First-principles data

Sr2MnCu3Ge4 (space group P-4m2) by r2SCAN meta-GGA -> orbital-resolved DOS at EF for Sr 4d (eV⁻¹ per Sr atom) 0.26, orbital-resolved DOS at EF for Mn 3d (eV⁻¹ per Mn atom) 0.27, orbital-resolved DOS at EF for Cu 3d (eV⁻¹ per Cu atom) 0.13, orbital-resolved DOS at EF for Ge 4s (eV⁻¹ per Ge atom) 0.046, orbital-resolved DOS at EF for Ge 4p (eV⁻¹ per Ge atom) 0.41